When IrGe3BAs4 (space group #1) is calculated with r²SCAN, the unit cell volume (9 atoms) is 165.4 Å³.
We ran r2SCAN+D4 on MgZnIn (space group #216) and found that its unit cell volume (12 atoms) is 255.8 Å³ and its volume per atom is 21.32 Å³.
We ran r2SCAN+rVV10 on AlSn2Bi (space group #166) and found that its unit cell volume (hexagonal axes, 12 atoms) is 324.5 Å³ and its volume per atom is 27.04 Å³.
We ran PBEsol on BaSr3Sb2O (space group #107) and found that its cell volume V is 433.3 Å³ and its number of formula units Z is 2.